Calculated properties

We ran r2SCAN+rVV10 on CsCuSbSe3 [P21/m] and found that its nearest-neighbour bond length d(Cu–Se) is 2.41 Å, its nearest-neighbour bond length d(Sb–Se) is 2.80 Å and its nearest-neighbour bond length d(Cs–Se) is 3.58 Å.